* K2AsH (#63): G₀W₀@r2SCAN (with r2SCAN's spin-orbit coupling added) calculated smallest direct gap from G0W0 with spin-orbit coupling 2.65 eV, lowest direct bandgap relative to the fundamental bandgap (one-shot GW with spin-orbit interaction) 0.00 eV